DFT results

[r2SCAN+U] Ba3MnRu2O9 [P-3m1]: net magnetic moment = 0.00 μB per formula unit
[r²SCAN] Co2Pd3Be4 [I4/mmm] (remark: the magnetic order is undecided): magnetic moment = 3.30 μB per formula unit
[r2SCAN+rVV10] NbTaCo3Ir [R3m] (remark: another spin order may be lower): magnetic moment per formula unit = 4.92 μB
[GGA-PBE] CsTlTe [Pnma]: magnetic moment per formula unit = 0.00 μB